Calculated properties

crystal & space group & theory & remark & total spin moment [μB/formula unit] \\
\hline
Rb$_{2}$CrO$_{4}$ & P$\bar{3}$m1 & r²SCAN+U & - & 0.00 \\
WTe$_{2}$I & Pmmn & r²SCAN+rVV10 & - & 0.00 \\
EuSbO$_{2}$Cl & Cmcm & DFT (r2SCAN) & - & 7.0 \\
Fe3Co3O8 & R-3m & PBE+U & - & 9.00 \\
LiAgZnGeO$_{4}$ & Pc & hybrid DFT (HSE06) & - & 0.00 \\
Pd$_{2}$Zn & I4/mmm & DFT (PBEsol) & - & 0.00 \\
Sr$_{2}$FeReO$_{6}$ & I4/m & DFT (PBEsol) & doubtful & 3.0 \\
ThCr2Si2-type SrCo$_{2}$Si$_{2}$ & - & DFT (PBEsol) & - & 0.00 \\
chalcocyanite (CuSO$_{4}$) & - & SCAN & in its own antiferromagnetic order & 0.00 \\
Mn$_{5}$GeO$_{12}$ & Cmmm & hybrid DFT (HSE06) & - & 3.00 \\
Fe$_{2}$SnS$_{4}$ & P$\bar{4}$2m & DFT (r2SCAN) & - & 0.00 \\
ThCr2Si2-type SrCo2P2 & I4/mmm & r²SCAN+rVV10 & the magnetic order is undecided & 1.08 \\
C$_{6}$H$_{23}$N$_{3}$NiO$_{7}$Te & P$\bar{1}$ & PBEsol+SOC & another spin order may be lower & 1.99 \\
Co$_{3}$Cu$_{4}$Al & P3m1 & revPBE & another spin order may be lower & 4.72 \\
HfPd & Pm$\bar{3}$m & DFT (LDA) & - & 0.00 \\
CoFeNi$_{2}$ & P4mm & DFT (PBE) & another spin order may be lower & 5.49 \\